Calculated properties

H_O in a-HfSiO (atomic ratio Hf:Si:O = 16.7:16.7:66.7) (mean over sites, Fermi level at the valence band's top, against H2 molecules and O2 molecules) was studied in DFT-r2SCAN (remark: the same calculation in HSE06 failed its lab check; a learned potential made the glass), where its formation energy (charge +1) equals 2.27 eV, its formation energy (charge 0) equals 6.08 eV and its formation energy (charge -1) equals 9.73 eV.